Calculated properties

Calculations on a crystal of SnSe grown at anion share 1 and a temperature of 340 °C, with sodium doping of 10^18.92 per cm³ with VASP (PBEsol with hybrid band edges) yield a common logarithm of the number of holes per cubic centimeter of 18.92, a base-10 logarithm of the compensating charge per cubic centimeter of 12.45 and a chemical-potential supersaturation of -0.171 eV.